Computed values

Compound & Symmetry & Theory & Energy above hull [meV/atom] & Cohesive energy [eV/atom] & States at Fermi level [per eV per atom] & Unenhanced Sommerfeld coefficient [mJ/(mol K²)] & Density [g/cm³] \\
\hline
Y$_4$Ni$_3$Ga$_{16}$ & P4/mmm, tetragonal & r2SCAN & 17 & 3.84 & 0.30 & 16.1 & 6.88 \\